Compound, Symmetry, System, Functional, HSE06 band gap with 15% exact exchange [eV]
FeO, P42/mmc, share: 15, HSE06 with 15% exact exchange, 0.39
Lu2O5Se2Ti2, I4/mmm, share: 15, HSE06 with 15% exact exchange, 0.83